## TiVO3 (R3c), start: r²SCAN
G0W0@r²SCAN results
CBM exchange splitting ΔEex (G₀W₀/r²SCAN): 0.00 eV
spin splitting ΔE_VBM (G₀W₀/r²SCAN): 0.00 eV